1. Pb3Zr2S7 (I4/mmm): PBEsol cell volume V 586.6 Å³, number of atoms in the cell 24, volume per atom 24.44 Å³
2. tetragonal Al3Ga3Ni4V2 (#139): r2SCAN cell volume V 300.0 Å³, number of atoms in the cell 24